a learned potential, Reuss's bound at 300 K, on a structure that the potential relaxed and DFT didn't gives intermetallic Sr6Mg23Ag (Fm-3m, No. 225) a MLIP-predicted bulk modulus (Reuss average) at room temperature of 28.1 GPa.